First-principles data

DFT-r2SCAN run on tetragonal Ga8Pd4Sr [I4/mmm] finished: ε″ (interband, 3 eV) = 11, ε″ (interband, 5 eV) = 8.2